{"formula": "Pt6Ni2Nb", "sg": "No. 12", "xc": "r²SCAN", "main component V_zz of the EFG tensor at Nb [×10²¹ V/m²]": -3.53, "EFG asymmetry parameter η at the Nb site": 0.78, "absolute value of eQV_zz/h at the niobium nucleus [MHz]": 27.3, "highest Nb NQR frequency [MHz]": 4.32, "main component V_zz of the EFG tensor at Ni [×10²¹ V/m²]": -5.38, "EFG asymmetry parameter η at the Ni site": 0.51}
{"formula": "C14H9BrO3S", "sg": "No. 4", "xc": "r2SCAN+rVV10 shifted to the HSE06 gap", "theoretical E_onset − E_g [eV]": 0.00, "absorption threshold for vertical transitions at α = 10 μm⁻¹ [eV]": 2.76, "direct absorption coefficient at 589 nm [per μm]": 0.00}
{"formula": "Bi4P6Se18", "sg": "No. 2", "xc": "r2SCAN+rVV10", "compression modulus [GPa]": 24}
{"formula": "Rb2H7P3O9", "sg": "No. 2", "case": "p-type carriers", "xc": "HSE06 with spin–orbit coupling", "remark": "The holes are so heavy that they may hop rather than move in bands, which the calculation assumes", "(PF/τ)_max (300 K) [×10¹⁰ W/(m K² s)]": 4.5, "(PF/τ)_max (600 K) [×10¹⁰ W/(m K² s)]": 3.9, "(PF/τ)_max (900 K) [×10¹⁰ W/(m K² s)]": 3.4}
{"formula": "GaMnSm3S7", "sg": "No. 173", "xc": "r2SCAN and HSE06", "static relative permittivity": 16}
{"formula": "Be2GeSiAs4", "sg": "I-4", "xc": "r²SCAN", "ion-clamped dielectric constant": 10.4, "ionic dielectric constant": 1.03, "refractive index n": 3.23, "birefringence magnitude": 0.001, "reflectivity below the band gap": 0.277, "electronic polarizability α_e [Å³ per formula unit]": 28.0}
{"formula": "ordered In0.25Al0.75P", "sg": "No. 38", "xc": "vdW-DF3-opt2", "V/N [Å^3/atom]": 22}
{"formula": "SrRh2P2", "sg": "I4/mmm", "xc": "r²SCAN", "compression modulus [GPa]": 95}